the strontium nickel germanide Sr₃Ni₄Ge₄ (space group Immm) was studied in DFT-r2SCAN, where its Im ε_inter at ħω = 3 eV equals 6.5 and its Im ε_inter at ħω = 5 eV equals 6.2. Within DFT-r2SCAN, La₂Pt₁₅Ag₂ intermetallic (space group R3̄m) is found to have an Im ε_inter at ħω = 0.5 eV of 123, an Im ε_inter at ħω = 0.75 eV of 64, an Im ε_inter at ħω = 1 eV of 43, an Im ε_inter at ħω = 1.25 eV of 37, an Im ε_inter at ħω = 1.5 eV of 30 and an Im ε_inter at ħω = 2 eV of 20.